Simulation summary

- monoclinic Li3Fe2RhO6 (C2/m): r2SCAN+U electron effective mass 15.00 m_e
- monoclinic RbTlZnBr4 (P2_1/m): r2SCAN+rVV10 distance to the next valence band 0.00 eV